Computed values

CdO5Sn2 (Cmcm, #63), wavelength: 355, thickness: 2000, diameter: 50, bias: 3, gap: HSE06, bands: semilocal by a photodiode's simulation (drift-diffusion, with HSE06's gap and AMSET on r²SCAN's bands) => photodiode 3 dB bandwidth 7.83 GHz, photodiode quantum efficiency (QE) at 355 nm 100 %, bandwidth-efficiency product 7.83 GHz, saturation current density J_sat 468.1 A/cm²
In2STe2 (Imm2, #44) by a photodiode's simulation (drift-diffusion, with HSE06's gap and AMSET on r²SCAN's bands) => photodiode 3 dB bandwidth 32.66 GHz, bandwidth-efficiency product 32.664 GHz, saturation current density J_sat 4671.1 A/cm², photodiode quantum efficiency (QE) at 405 nm 100 %